PBEsol predicts that RbGeH3 (rubidium germyl) (P21/m, monoclinic) has a volume of the unit cell (Z = 2) of 178.8 Å³ and a volume per atom of 17.88 Å³.
rVV10 predicts that CSe (Pnma, orthorhombic) has a volume of the unit cell (8 atoms) of 204.5 Å³.
r²SCAN predicts that Zr3Ni12In (P-4m2, tetragonal) has a volume of the unit cell of 616.8 Å³ and a number of atoms in the cell of 48.
r²SCAN gives Mg2HgZn3S6 (P3m1, trigonal) a volume of the unit cell (Z = 1) of 259.2 Å³ and a volume per atom of 21.60 Å³.
PET-OMAD-S (machine-learned potential) gives In3GaAlP2As3 (Cm) a volume of the unit cell (20 atoms) of 495.4 Å³.
r²SCAN gives Ag5Pd2F12 (P-1) a volume of the unit cell (19 atoms) of 280.1 Å³.
PBE predicts that Hf2Si (dihafnium silicide) (R-3m, rhombohedral) has a volume of the unit cell (hexagonal axes, Z = 3) of 188.7 Å³ and a volume per atom of 20.97 Å³.
r²SCAN predicts that NiAuSb2 (P-3m1, trigonal) has a volume of the unit cell (Z = 1) of 81.44 Å³ and a volume per atom of 20.36 Å³.
LDA predicts that Ge2Y2S5 (P-3m1, trigonal) has a volume of the unit cell (9 atoms) of 193.5 Å³.
r²SCAN predicts that PbAg2GeS3Se (P21, monoclinic) has a volume of the unit cell (Z = 2) of 380.5 Å³.
r²SCAN predicts that CdI2-type titanium(IV) telluride has a volume of the unit cell of 86.49 Å³ and a number of atoms in the cell of 3.
SevenNet-l3i5 (machine-learned potential) predicts that Fe4Al3GaGe4 (I4mm, tetragonal) has a volume of the unit cell (24 atoms) of 348.0 Å³.
HSE06 predicts that BaCa3Be2N4 (Amm2) has a volume of the unit cell of 322.2 Å³ and a number of formula units Z of 2.
r²SCAN predicts that MgAg2SnTe4 (I-4, tetragonal) has a volume of the unit cell (Z = 2) of 538.2 Å³ and a volume per atom of 33.64 Å³.
r²SCAN gives Zn3CdSn4As6Sb2 (P1) a volume of the unit cell of 441.3 Å³ and a number of atoms in the cell of 16.
HSE06 gives Sn5GeSi4C2 (Cm) a volume of the unit cell of 518.6 Å³ and a number of formula units Z of 2.
MACE-MPA-0 (machine-learned potential) predicts that AgLaO2 (P63/mmc) has a volume of the unit cell (Z = 2) of 132.2 Å³.
r2SCAN+D3(BJ) gives Ag2ZnSiH8 (P3m1) a volume of the unit cell (12 atoms) of 162.9 Å³ and a volume per atom of 13.57 Å³.
SevenNet-0 (machine-learned potential) gives SrPbTi2O6 (Fm-3m, cubic) a volume of the unit cell of 495.9 Å³ and a number of formula units Z of 4.
optB88-vdW predicts that TiNbAlC (P-3m1, trigonal) has a volume of the unit cell (Z = 2) of 114.8 Å³ and a volume per atom of 14.35 Å³.
r²SCAN predicts that Nd8V7SiO32 (I222) has a volume of the unit cell (96 atoms) of 1387 Å³.
PET-MAD-S 1.6 (machine-learned potential) predicts that CuBiNF (P3m1, trigonal) has a volume of the unit cell of 67.87 Å³, a number of formula units Z of 1 and a volume per atom of 16.97 Å³.
HSE06 predicts that ZrTa2N (P4/nmm) has a volume of the unit cell of 122.8 Å³ and a number of formula units Z of 2.
r²SCAN gives HfIr7N16 (P1) a volume of the unit cell of 225.8 Å³ and a number of formula units Z of 1.